First-principles data

Q: What does r2SCAN+U give for Y6PuO12 (R-3)?
A: The magnetic moment per formula unit is 0.00 μB.

Q: What does DFT (r2SCAN) give for Li15PdTe8 (F-43m)?
A: The magnetic moment per formula unit is 1.00 μB.

Task: estimate the BLYP result for L21 Ni2MnSn.
Answer: magnetic moment 3.92 μB per formula unit

Q: What does r2SCAN+rVV10 give for KLiAgSbSe4 (I-4)?
A: The magnetic moment per formula unit is 0.00 μB.

Q: What does hybrid DFT (HSE06) give for ε-Fe3N?
A: The net moment m per formula unit is 9.67 μ_B.

Task: estimate the DFT (LDA) result for BaMn2Sn2 (I4/mmm).
Answer: net moment m per formula unit 0.00 μ_B

Q: What does DFT (r2SCAN) give for UCdPN (P4/nmm) (remark: the magnetic order is undecided)?
A: The total spin moment is 2.0 μB/formula unit.

Q: What does r2SCAN+rVV10 give for HgSCl (P-3m1)?
A: The magnetic moment is 0.00 μB/formula unit.

Q: What does r2SCAN+U give for Ni8HfNb15O48 (P1) (remark: the magnetic order is undecided)?
A: The net moment m per formula unit is 15.00 μ_B.

Task: estimate the DFT (LDA) result for CoNi3 (P63/mmc).
Answer: net moment 3.63 μB/formula unit

Q: What does BLYP give for Ni2MnIn (Fm-3m)?
A: The net magnetic moment is 4.25 μB per formula unit.

Q: What does DFT (r2SCAN) give for VRhIrGa (I-4m2)?
A: The magnetic moment is 0.46 μB per formula unit.

Q: What does DFT (r2SCAN) give for MnCoB (Fmmm)?
A: The magnetic moment per formula unit is 1.88 μB.

Q: What does DFT-PBE give for Ba6HgSn2 (P-62m)?
A: The total magnetic moment is 0.00 μB/formula unit.

Q: What does WC give for Co4NiAl3 (P4mm) (remark: another spin order may be lower)?
A: The magnetic moment per formula unit is 4.80 μB.

Q: What does r2SCAN+U+rVV10 give for Co3O4 (C2/m)?
A: The net magnetic moment is 0.00 μB per formula unit.

Task: estimate the DFT (r2SCAN) result for Dy6Ni16Ge7 (Fm-3m) (remark: 4f moments left out).
Answer: magnetic moment 0.00 μB/formula unit

Task: estimate the r2SCAN+rVV10 result for CdPd2Te6 (Pbca).
Answer: magnetic moment per formula unit 0.00 μB

Q: What does DFT (r2SCAN) give for LiBO2 (R-3c)?
A: The net magnetic moment is 0.00 μB per formula unit.

Task: estimate the r2SCAN+U+rVV10 result for Mn2Sb3O6Cl (P2/c).
Answer: total magnetic moment per formula unit 0.00 μB

Q: What does r2SCAN+U give for Cu2As2O7 (C2/m)?
A: The magnetic moment per formula unit is 0.00 μB.

Task: estimate the r2SCAN+U result for CsTlCu2O2 (P-4).
Answer: magnetic moment 0.00 μB per formula unit

Q: What does r2SCAN+rVV10 give for TlSbTe2 (R-3m)?
A: The magnetic moment is 0.00 μB/formula unit.

Q: What does rVV10 give for VSn4S6Se4 (P3m1) (remark: another spin order may be lower)?
A: The total magnetic moment is 1.05 μB per formula unit.

Q: What does DFT (r2SCAN) give for Li3AlAs2 (Cmce)?
A: The total magnetic moment is 0.00 μB/formula unit.

Task: estimate the DFT (r2SCAN) result for CaAg3Zn2V2O12 (Pn-3) (remark: the magnetic order is undecided).
Answer: net moment per formula unit 1.0 μB

Task: estimate the DFT (r2SCAN) result for SrGd2F8 (C2/m).
Answer: total spin moment 0.00 μB/formula unit

Q: What does DFT (r2SCAN) give for TiPd2Zn (P63/mmc)?
A: The total spin moment per formula unit is 0.00 μB.

Q: What does DFT (r2SCAN) give for NaThAu2Ge2 (P-3m1)?
A: The total magnetic moment per formula unit is 0.00 μB.

Q: What does DFT (r2SCAN) give for Sc2CBi (P63/mmc)?
A: The total magnetic moment is 0.00 μB per formula unit.

Task: estimate the DFT (r2SCAN) result for Y8Ir24B5 (Pm-3m).
Answer: net moment per formula unit 0.00 μB

Q: What does DFT (r2SCAN) give for PdAu2 (Immm)?
A: The magnetic moment is 0.00 μB/formula unit.